compound & symmetry & theory & V/N [A^3/atom] \\
\hline
GaNb$_4$Te$_4$Se$_4$ & No. 216 & r2SCAN+rVV10 & 25 \\